Computed values

| Formula | Symmetry | Functional | Total magnetic moment per atom [μB per atom] |
|---|---|---|---|
| GdAuOSe | Cmme, orthorhombic | r²SCAN | 0.00 |